Simulation summary

Task: estimate the r2SCAN meta-GGA result for MgV2O6 (space group C2/m).
Answer: unit cell volume 233.5 Å³ and number of formula units Z 2

Q: What does rev-vdW-DF2 give for TlSe-type InGaSe2 (space group I4/mcm, no. 140)?
A: The unit cell volume is 410.6 Å³ and the number of formula units Z is 4.

Task: estimate the HSE06 hybrid DFT result for ordered Cs0.5K1.5S (space group Fmmm, no. 69).
Answer: unit cell volume 1783 Å³, number of atoms in the cell 48 and volume per atom 37.14 Å³

Q: What does SOGGA give for CoIrAl (space group F-43m, no. 216)?
A: The conventional cell volume (Z = 4) is 184.1 Å³.

Task: estimate the AM05 result for Na2H2Te (space group C2/c).
Answer: unit cell volume (20 atoms) 401.1 Å³

Task: estimate the r2SCAN meta-GGA result for BaAg4Ga4 (space group I422, no. 97).
Answer: volume of the conventional unit cell 392.2 Å³ and number of atoms in the cell 18

Q: What does DFT (PBEsol) give for HfTi2Ag3 (space group P4/mmm, no. 123)?
A: The cell volume V (6 atoms) is 102.3 Å³ and the volume per atom is 17.05 Å³.

Q: What does DFT (PBE) give for ZrTi3Si4 (space group Pm, no. 6)?
A: The conventional cell volume is 125.5 Å³, the number of formula units Z is 1 and the volume per atom is 15.69 Å³.

Task: estimate the r2SCAN+rVV10 result for FGT (Fe3GeTe2) (space group P63/mmc, no. 194).
Answer: unit cell volume 233.3 Å³, number of atoms in the cell 12 and volume per atom 19.44 Å³

Task: estimate the DFT-LDA result for YScCu2 (space group Fm-3m, no. 225).
Answer: unit cell volume 281.8 Å³ and number of atoms in the cell 16

Q: What does r2SCAN meta-GGA give for Sr2Au4Al3Sn (space group P-4m2, no. 115)?
A: The unit cell volume (Z = 1) is 221.0 Å³.

Task: estimate the r2SCAN meta-GGA result for AuVO3 (space group R-3, no. 148).
Answer: unit cell volume (hexagonal axes) 364.3 Å³ and number of formula units Z 6